First-principles data

1. Hg4S3Te (P3m1): Stillinger-Weber (force field) unit cell volume 215.5 Å³, number of formula units Z 1
2. RuZrSi2 (#166): PET-OMat-S (machine-learned potential) unit cell volume (hexagonal axes, 12 atoms) 190.4 Å³